Computed values

compound, space group, method, G [GPa], Young's modulus E [GPa], Poisson's ratio (μ), crystal density [g/cm³], bulk modulus [GPa], universal anisotropy index (5G_V/GR + KV/KR − 6)
monoclinic Y4SbAsSe2, P2/m, r²SCAN+rVV10, 49.0, 122, 0.24, 5.81, 78.2, 1.0